tetragonal potassium bifluoride, Cu in an interstitial position | DD-RSH-CAM (remark: further charges may be stable) | transition level above valence band (0/-1): 11.12 eV | transition level below conduction band (0/-1): 2.91 eV
MgCrCl4 (space group C2/c) | r2SCAN+U+rVV10 shifted to the HSE06 gap | onset of direct absorption at 1 per μm: 3.39 eV | calculated onset above band gap: 0.05 eV | onset of direct absorption at 10 per μm: 3.49 eV | direct absorption at 589 nm: 0.00 per μm | efficiency of an ideal solar cell 0.5 μm thick by direct absorption: 1.2 %
trigonal tungsten sulfoselenide (space group P-3m1, no. 164), T/K = 600 | r2SCAN+rVV10 | cubic forces at classical thermal displacements percent of harmonic: 16 | four phonon percent of heat carrying phonons scattering: 5 | tunnelling percent of conductivity: 0.00
orthorhombic NbSiO4 (space group Pnma, no. 62) | r2SCAN | bulk modulus: 133 GPa
Na2ZnSnSe4 (space group I-42m) | MS-PBEl | hole mass (harmonic mean over directions): 0.698 m_e
monoclinic lead sesquioxide (space group P2_1/c, no. 14) | r2SCAN0 | energy of formation: -1.01 eV/atom; vs measured: formation enthalpy = -491.7 kJ/mol, or -1.019 eV/atom (298 K)
monoclinic Ti10NiSnSb4 (space group C2, no. 5), neutral Ni-on-Ti antisite defect (15-fold site), supercell size: 32 atoms, reference: pure elements | PET-OMat-S (machine-learned potential) | defect formation energy: 0.85 eV
tetragonal ordered InAs0.5Sb0.5(110) (space group I-42d, no. 122), 13.4 Å thick film | PBEsol | surface ionization energy: 4.69 eV